When ScIrH3 in No. 127 is calculated with r2SCAN meta-GGA (remark: the crystal is unstable), the H2 removal energy averaged over the entire H2 content is -0.08 eV per molecule.